DFT results

At the r2SCAN meta-GGA level, orthorhombic Ba4Au3Br (space group Cmmm) shows a reflectance (450 nm) of 5 %, a reflectance (550 nm) of 51 %, a reflectance (633 nm) of 74 % and a reflectance (650 nm) of 74 %.
According to r2SCAN meta-GGA, monoclinic Sc2Pd4Au3 (space group C2/m) has a reflectance (450 nm) of 51 %, a reflectance (550 nm) of 51 %, a reflectance (633 nm) of 49 % and a reflectance (650 nm) of 49 %.
At the r2SCAN meta-GGA level, IrAgGa4 (space group Cmmm) shows a reflectance (450 nm) of 48 %, a reflectance (550 nm) of 50 %, a reflectance (633 nm) of 57 % and a reflectance (650 nm) of 57 %.
At the r2SCAN meta-GGA level, CoSn-type RhPb shows a reflectance (450 nm) of 46 %, a reflectance (550 nm) of 58 %, a reflectance (633 nm) of 61 % and a reflectance (650 nm) of 62 %.
According to r2SCAN meta-GGA, tetragonal Hf4SiAs (space group P4/mcc) has a reflectance (450 nm) of 45 %, a reflectance (550 nm) of 52 %, a reflectance (633 nm) of 52 % and a reflectance (650 nm) of 52 %.
At the r2SCAN meta-GGA level, orthorhombic SrMg5Pt2 (space group Immm) shows a reflectance (450 nm) of 63 %, a reflectance (550 nm) of 68 %, a reflectance (633 nm) of 72 % and a reflectance (650 nm) of 72 %.
At the r2SCAN meta-GGA level, hexagonal LaPd3Au2 (space group P6/mmm) shows a reflectance (450 nm) of 55 %, a reflectance (550 nm) of 57 %, a reflectance (633 nm) of 59 % and a reflectance (650 nm) of 59 %.
At the r2SCAN meta-GGA level, trigonal PdPtAu (space group P3m1) shows a reflectance (450 nm) of 63 %, a reflectance (550 nm) of 68 %, a reflectance (633 nm) of 70 % and a reflectance (650 nm) of 71 %.
According to r2SCAN meta-GGA, monoclinic Ti2Ta2Mo3 (space group C2/m) has a reflectance (450 nm) of 54 %, a reflectance (550 nm) of 55 %, a reflectance (633 nm) of 58 % and a reflectance (650 nm) of 59 %.
At the r2SCAN meta-GGA level, trigonal Cu2Zn7 (space group P-31m) shows a reflectance (450 nm) of 79 %, a reflectance (550 nm) of 80 %, a reflectance (633 nm) of 81 % and a reflectance (650 nm) of 81 %.
According to r2SCAN meta-GGA, hexagonal YNi2Sb (space group P6_3/mmc) has a reflectance (450 nm) of 38 %, a reflectance (550 nm) of 38 %, a reflectance (633 nm) of 41 % and a reflectance (650 nm) of 42 %.
According to r2SCAN meta-GGA, tetragonal BaAgGaSn2 (space group I-4m2) has a reflectance (450 nm) of 57 %, a reflectance (550 nm) of 57 %, a reflectance (633 nm) of 56 % and a reflectance (650 nm) of 55 %.
According to r2SCAN+rVV10, orthorhombic Ag2HgGeTe2Se2 (space group Fmm2) has a reflectance (450 nm) of 30 %, a reflectance (550 nm) of 27 %, a reflectance (633 nm) of 33 % and a reflectance (650 nm) of 33 %.
At the r2SCAN meta-GGA level, hexagonal Mg2Zn3Sn (space group P6_3/mmc) shows a reflectance (450 nm) of 72 %, a reflectance (550 nm) of 68 %, a reflectance (633 nm) of 71 % and a reflectance (650 nm) of 72 %.
At the r2SCAN meta-GGA level, YAu2Al4Si (space group P4/nmm) shows a reflectance (450 nm) of 50 %, a reflectance (550 nm) of 52 %, a reflectance (633 nm) of 50 % and a reflectance (650 nm) of 50 %.
At the r2SCAN meta-GGA level, orthorhombic Ni3RhZn4 (space group Pmmm) shows a reflectance (450 nm) of 49 %, a reflectance (550 nm) of 60 %, a reflectance (633 nm) of 61 % and a reflectance (650 nm) of 62 %.
At the r2SCAN meta-GGA level, Y3RuAl3Sn2 (space group P-62m) shows a reflectance (450 nm) of 51 %, a reflectance (550 nm) of 44 %, a reflectance (633 nm) of 47 % and a reflectance (650 nm) of 47 %.
At the r2SCAN meta-GGA level, orthorhombic RuIr (space group Pmmn) shows a reflectance (450 nm) of 73 %, a reflectance (550 nm) of 68 %, a reflectance (633 nm) of 64 % and a reflectance (650 nm) of 64 %.
At the r2SCAN meta-GGA level, monoclinic Sr2Ca3Pt2 (space group C2/m) shows a reflectance (450 nm) of 39 %, a reflectance (550 nm) of 60 %, a reflectance (633 nm) of 58 % and a reflectance (650 nm) of 59 %.
At the r2SCAN meta-GGA level, Co8Al (space group I4/mmm) shows a reflectance (450 nm) of 58 %, a reflectance (550 nm) of 63 %, a reflectance (633 nm) of 66 % and a reflectance (650 nm) of 65 %.
At the r2SCAN+rVV10 level, tetragonal Sr4La2Sb3O2 (space group I4/mmm) shows a reflectance (450 nm) of 33 %, a reflectance (550 nm) of 32 %, a reflectance (633 nm) of 28 % and a reflectance (650 nm) of 28 %.
According to r2SCAN meta-GGA, rhombohedral Sc3RhZn8 (space group R3m) has a reflectance (450 nm) of 48 %, a reflectance (550 nm) of 52 %, a reflectance (633 nm) of 57 % and a reflectance (650 nm) of 57 %.
At the r2SCAN meta-GGA level, orthorhombic TiRh6In5 (space group Cmmm) shows a reflectance (450 nm) of 55 %, a reflectance (550 nm) of 54 %, a reflectance (633 nm) of 52 % and a reflectance (650 nm) of 52 %.
According to r2SCAN meta-GGA, Ba2GaAl4Si3 (space group P-4m2) has a reflectance (450 nm) of 56 %, a reflectance (550 nm) of 56 %, a reflectance (633 nm) of 53 % and a reflectance (650 nm) of 53 %.
At the r2SCAN meta-GGA level, hexagonal CaRh3B2 (space group P6/mmm) shows a reflectance (450 nm) of 39 %, a reflectance (550 nm) of 50 %, a reflectance (633 nm) of 51 % and a reflectance (650 nm) of 52 %.
At the r2SCAN meta-GGA level, orthorhombic TiIrGe (space group Pnma) shows a reflectance (450 nm) of 49 %, a reflectance (550 nm) of 50 %, a reflectance (633 nm) of 53 % and a reflectance (650 nm) of 54 %.
According to r2SCAN meta-GGA, Sc4HfN5 (space group Immm) has a reflectance (450 nm) of 24 %, a reflectance (550 nm) of 14 %, a reflectance (633 nm) of 5 % and a reflectance (650 nm) of 4 %.
At the r2SCAN meta-GGA level, SrCu5P2 (space group Immm) shows a reflectance (450 nm) of 40 %, a reflectance (550 nm) of 32 %, a reflectance (633 nm) of 25 % and a reflectance (650 nm) of 25 %.
At the r2SCAN meta-GGA level, tetragonal La5Mg4Ag4 (space group I4/m) shows a reflectance (450 nm) of 54 %, a reflectance (550 nm) of 61 %, a reflectance (633 nm) of 63 % and a reflectance (650 nm) of 63 %.
According to r2SCAN meta-GGA, orthorhombic Y2Co2Ga (space group Immm) has a reflectance (450 nm) of 50 %, a reflectance (550 nm) of 52 %, a reflectance (633 nm) of 54 % and a reflectance (650 nm) of 54 %.
At the r2SCAN meta-GGA level, tetragonal MgZn2Al2 (space group I4/mmm) shows a reflectance (450 nm) of 77 %, a reflectance (550 nm) of 68 %, a reflectance (633 nm) of 70 % and a reflectance (650 nm) of 69 %.
According to r2SCAN meta-GGA, cubic CaAgAuSn (space group F-43m) has a reflectance (450 nm) of 57 %, a reflectance (550 nm) of 77 %, a reflectance (633 nm) of 80 % and a reflectance (650 nm) of 80 %.